Compound; Symmetry; Case; Functional; Remark; Formation energy for EF in the middle of the band gap [eV]
BeGe₂N₄Zn; I4̄; Be antisite on the Zn site, chemical potentials set by the host's decomposition products; r2SCAN with HSE06 band edges; Its formation energy is below zero at every Fermi level, so either the crystal takes up this defect in bulk, or a competing phase that would limit it isn't listed; -0.11
CdMgTe₂; Cm; H interstitial, growth conditions most conducive to defect formation; r2SCAN+rVV10 with HSE06 band edges; -; 2.10
AgInS2; R-3m; Ag on In's site, in the growth that favours it most; r2SCAN with HSE06 band edges; further charges may be stable; 1.19
Cu2CdGeTe2Se2; Fmm2; Al on Ge's site, in the growth that favours it most; r2SCAN+rVV10 with HSE06 band edges; -; 0.57
Ca₃HfN₆Zr₂; C2/m; Li-on-Ca substitution, lattice site 2a (0 0 0), growth environment most favourable for its incorporation; r2SCAN with HSE06 band edges; -; 1.06
As₃Ga₄Sb; P4̄3m; Si-on-Ga substitution, growth conditions most conducive to defect formation; r2SCAN+rVV10 with HSE06 band edges; -; 0.53
CdCu₂S₂Se₂Si; C2; N-on-Se substitution, growth conditions most conducive to defect formation; r2SCAN with HSE06 band edges; further charges may be stable; 2.75
BaO₈P₂Si; C2/m; As-on-Si substitution, growth conditions most conducive to defect formation; r2SCAN with HSE06 band edges; -; 1.27
YPS4; I41/acd; interstitial S, in the growth that favours it most; r2SCAN with HSE06 band edges; further charges may be stable; 1.36
thorium nitride iodide; P4/nmm; I self-interstitial, growth conditions most conducive to defect formation; r2SCAN+rVV10 with HSE06 band edges; -; 3.94
PbIBr; Pnma; Br vacancy, in the growth that favours it most; r2SCAN+rVV10 with HSE06 band edges; further charges may be stable; 0.14
As₃In₄P; Pmm2; P vacancy, growth conditions most conducive to defect formation; r2SCAN+rVV10 with HSE06 band edges; -; 2.05
Y4GeTe4; C2/m; Ge vacancy, in the growth that favours it most; r2SCAN+rVV10 with HSE06 band edges; further charges may be stable; 2.05
Bi₆MgO₁₆S₂; C2; Mg self-interstitial, growth conditions most conducive to defect formation; r2SCAN with HSE06 band edges; further charges may be stable; 2.01
CaO₃Sr₂; P3̄m1; H interstitial, growth conditions most conducive to defect formation; r2SCAN with HSE06 band edges; -; 1.00
MgO₆Pd₂Pt; Cmmm; Pt antisite on the Mg site, chemical potentials set by the host's decomposition products; r2SCAN with HSE06 band edges; -; 1.46
cristobalite-type boron arsenate; -; Fe-on-As substitution, growth conditions most conducive to defect formation; r2SCAN with HSE06 band edges; further charges may be stable; 2.85
magnesium orthogermanate; Imma; Sm-on-Mg substitution, 4e position (0, 0.25, 0.64), grown under conditions most conducive to this defect; r2SCAN with HSE06 band edges; -; 0.87
copper selenophosphate; I4̄2m; Br-on-Se substitution, growth conditions most conducive to defect formation; r2SCAN with HSE06 band edges; further charges may be stable; 1.40
disilicon dinitride oxide; Cmc2₁; Ge-on-Si substitution, growth conditions most conducive to defect formation; r2SCAN with HSE06 band edges; -; 1.48
GeO₅Sr₃; P4/ncc; Ge self-interstitial, growth conditions most conducive to defect formation; r2SCAN with HSE06 band edges; further charges may be stable; 3.75
Hf2RuPdBi2; I-42d; C on Bi's site, in the growth that favours it most; r2SCAN with HSE06 band edges; further charges may be stable; 6.64
half-Heusler TaCoSn; F-43m; Ge on Sn's site, in the growth that favours it most; r2SCAN with HSE06 band edges; -; 0.24
cubic antiperovskite Ca₃OSn; -; F-on-O substitution, growth conditions most conducive to defect formation; r2SCAN with HSE06 band edges; -; 0.27
YWN3; C2/c; C on N's site, site 8f at 0.14 0.5 0.44, in the growth that favours it most; r2SCAN with HSE06 band edges; further charges may be stable; 2.25
AgPSr; P6₃/mmc; Dy-on-Ag substitution, growth conditions most conducive to defect formation; r2SCAN with HSE06 band edges; further charges may be stable; 2.77
diamond cubic Si; Fd-3m; Zn on Si's site, in the growth that favours it most; r2SCAN with HSE06 band edges; further charges may be stable; 2.13
AgAlSe₄Si; I4̄; N-on-Se substitution, growth conditions most conducive to defect formation; r2SCAN+rVV10 with HSE06 band edges; further charges may be stable; 1.74